| Compound | Space group | Case | Theory | Result | experiment |
|---|---|---|---|---|---|
| tetragonal TlS | I4/mcm, no. 140 | - | GGA-PBE | density ρ 7.04 g/cm^3; energy relative to competing phases 53 meV per atom; cohesive energy 2.74 eV/atom | density = 7.62 g/cm³ (tetragonal) |
| rhombohedral WSiC2 | R3m, no. 160 | - | PET-OMAD-S (machine-learned potential) | lowest zone-center optical phonon frequency (negative if imaginary) 128.7 1/cm | - |
| monoclinic Rb5IO6 | Cm, no. 8 | - | r2SCAN meta-GGA | enthalpy of formation -1.3 eV/atom | - |
| rock-salt LaSb | Fm-3m | - | GGA-PBEsol | lattice parameter a 6.450 Å; density ρ 6.452 g/cm^3; mean distance to the closest neighbouring atom 3.225 Å; mean Sb–neighbor distance (6 nearest neighbors) 3.225 Å | a = 6.49 Å (rock salt) |
| hexagonal BN | P-6m2, no. 187 | - | PBEsol on HSE06 bands + SOC | in-plane (ab) hole mobility at 300 K 130.7 cm2/V·s; hole mobility parallel to c at T = 300 K 8.688 cm2/V·s; μp (∥ strained plane, avg., 300 K) 130.7 cm2/V·s; μp normal to the strained plane at 300 K 8.688 cm2/V·s | BN (cubic, F-43m): hole mobility = 500 cm²/(V s) (5e+18 carriers per cm³, Hall mobility, p-type), hole mobility = 500 cm²/(V s) (300 K) |
| Ag6Cr2O9 | R-3 | - | r2SCAN meta-GGA | enthalpy of formation -1.0 eV/atom | - |
| rhombohedral GaAl4Sb5 | R3m, no. 160 | point defect V_{Ga}^0, supercell size: 40 atoms | GGA-PBEsol | average outward relaxation of the first-neighbor shell around the defect -0.297 Å; maximum atomic displacement in the host lattice 0.431 Å | - |
| hexagonal Pb3HfSiS7 | P6_3, no. 173 | temperature: 300 | r2SCAN+rVV10 | lattice contribution to the c-axis thermal conductivity at 300 K from Boltzmann transport theory at the r2SCAN level 1.10 W m-1 K-1 | - |